First-principles data

Q: What does HISS give for Si2CN4 [Aea2] (+2.4% [100] uniaxial strain)?
A: The lowest optical-branch frequency at the BZ center (negative for an imaginary mode) is 113.7 1/cm.

Task: estimate the DFT-r2SCAN result for Mg4CuAu2 [R-3m].
Answer: Bader volume averaged over Mg sites 6.5 Å³, Bader volume averaged over Cu sites 20.7 Å³ and Bader volume averaged over Au sites 41.1 Å³